Simulation summary

| crystal | symmetry | experiment | method | remark | result |
|---|---|---|---|---|---|
| KLiBi2S4 | Cmcm | - | r2SCAN+rVV10 | - | mass per unit volume 5.03 g cm⁻³; energy relative to competing phases 12 meV per atom; cohesive energy (E_coh) 3.39 eV atom⁻¹ |
| amorphous SiO2–Y2O3–Al2O3 (67.5 mol% SiO2, 23.2 mol% Y2O3, 9.3 mol% Al2O3) | - | - | a learned potential | - | ρ_mass 3.431 g cm⁻³; number density (ρ_N) 73.629 atoms/nm³; mean cation coordination number 4.911 |
| Tl2OsO5 | Pnma | - | DFT-r2SCAN | - | mass per unit volume 8.21 g cm⁻³; energy relative to competing phases 48 meV per atom; cohesive energy (E_coh) 4.28 eV atom⁻¹ |
| amorphous Hf0.61Al0.22Si0.17O0.98N0.6 | - | - | r2SCAN+rVV10 | a learned potential made the glass | mass density ρ_m 7.597 g cm⁻³; Young's modulus 163.316 GPa; mean cation coordination number 5.287; mean bond length ⟨d⟩ 2.021 Å; energy of formation ΔE_f -2.694 eV atom⁻¹ |
| NiEuO3 | Pnma, orthorhombic | - | r2SCAN+U | - | mass per unit volume 7.91 g cm⁻³ |
| RhAgSe2 | R3m, rhombohedral | - | DFT-r2SCAN | - | mass per unit volume 7.803 g cm⁻³; mean nearest-neighbor separation 2.602 Å; unit-cell edge length a 3.707 Å; c lattice constant 19.78 Å; average Ag-site bond length (16 nearest neighbors) 3.433 Å |
| amorphous As9Se6S85 (at.%) | - | - | r2SCAN+rVV10 | a learned potential made the glass | dens. 2.35 g cm⁻³ |
| SnCa3 | Pm-3m, cubic | - | DFT-r2SCAN | - | mass per unit volume 3.18 g cm⁻³; energy relative to competing phases 53 meV per atom; cohesive energy (E_coh) 2.90 eV atom⁻¹; density of states at the Fermi level 0.09 per eV per atom |
| Hg4SiO4 | I41/a | - | r2SCAN+rVV10 | - | mass per unit volume 9.57 g cm⁻³; energy relative to competing phases 53 meV per atom; cohesive energy (E_coh) 3.32 eV atom⁻¹ |
| InNaBr4 | I-4, tetragonal | - | DFT-r2SCAN | - | mass per unit volume 3.210 g cm⁻³; mean nearest-neighbor separation 2.588 Å; unit-cell edge length a 7.610 Å; c lattice constant 8.171 Å; mean first-shell distance at the Br site 2.525 Å |
| CoNiPt2 | Pmmm | - | DFT-r2SCAN | - | mass per unit volume 15.9 g cm⁻³ |
| Ga4CuRh2 | R-3m, rhombohedral | - | DFT-r2SCAN | - | mass per unit volume 8.88 g cm⁻³; energy relative to competing phases 52 meV per atom; cohesive energy (E_coh) 4.18 eV atom⁻¹; density of states at the Fermi level 0.33 per eV per atom |
| CoNiTe3 | R-3, rhombohedral | - | r2SCAN+rVV10 | - | mass per unit volume 8.03 g cm⁻³; energy relative to competing phases 31 meV per atom; cohesive energy (E_coh) 3.66 eV atom⁻¹; density of states at the Fermi level 0.39 per eV per atom |
| Mg6GeAsN2 | Fm-3m | - | DFT-r2SCAN | - | mass per unit volume 3.54 g cm⁻³; energy relative to competing phases 83 meV per atom; cohesive energy (E_coh) 3.33 eV atom⁻¹; density of states at the Fermi level 0.53 per eV per atom |
| CdHf3B4 | P3m1, trigonal | - | DFT-r2SCAN | - | mass per unit volume 11.17 g cm⁻³; energy relative to competing phases 20 meV per atom; cohesive energy (E_coh) 6.42 eV atom⁻¹; density of states at the Fermi level 0.14 per eV per atom |
| Mo2SrO5 | Pmma, orthorhombic | - | DFT-r2SCAN | - | mass per unit volume 6.33 g cm⁻³; energy relative to competing phases 80 meV per atom; cohesive energy (E_coh) 5.83 eV atom⁻¹; density of states at the Fermi level 0.16 per eV per atom |
| Hf3C2N | P-3m1 | - | DFT-r2SCAN | - | mass per unit volume 12.99 g cm⁻³; energy relative to competing phases 7 meV per atom; cohesive energy (E_coh) 7.94 eV atom⁻¹; density of states at the Fermi level 0.15 per eV per atom |
| chalcopyrite LiInTe2 | I-42d | density 4.87 g/cm³ (tetragonal) | r2SCAN+rVV10 | - | mass per unit volume 4.79 g cm⁻³; energy relative to competing phases -31 meV per atom; cohesive energy (E_coh) 3.07 eV atom⁻¹ |
| PdPtIn2 | P-3m1 | - | DFT-r2SCAN | - | mass per unit volume 11.67 g cm⁻³; energy relative to competing phases 105 meV per atom; cohesive energy (E_coh) 4.15 eV atom⁻¹; density of states at the Fermi level 0.37 per eV per atom |
| GaIn2PAs2 | I-4m2, tetragonal | - | DFT-r2SCAN | - | mass per unit volume 5.191 g cm⁻³; mean nearest-neighbor separation 2.520 Å; unit-cell edge length a 4.159 Å; c lattice constant 17.76 Å; average As-site bond length (4 nearest neighbors) 2.553 Å |
| PbScO4B | Pnma, orthorhombic | - | r2SCAN+U+rVV10 | - | mass per unit volume 5.81 g cm⁻³ |
| Sr5Ge3 | I4/mcm, tetragonal | - | r2SCAN+rVV10 | - | mass per unit volume 4.21 g cm⁻³; energy relative to competing phases 8 meV per atom; cohesive energy (E_coh) 3.41 eV atom⁻¹; density of states at the Fermi level 0.28 per eV per atom |
| Zn4Lu | I4/mmm, tetragonal | - | DFT-r2SCAN | - | mass per unit volume 8.767 g cm⁻³; mean nearest-neighbor separation 2.498 Å; unit-cell edge length a 6.090 Å; c lattice constant 4.458 Å; average Zn-site bond length (12 nearest neighbors) 2.904 Å |
| Ti4LaCa3N8 | Cmm2, orthorhombic | - | DFT-r2SCAN | - | mass per unit volume 4.35 g cm⁻³; energy relative to competing phases 11 meV per atom; cohesive energy (E_coh) 5.85 eV atom⁻¹; density of states at the Fermi level 0.16 per eV per atom |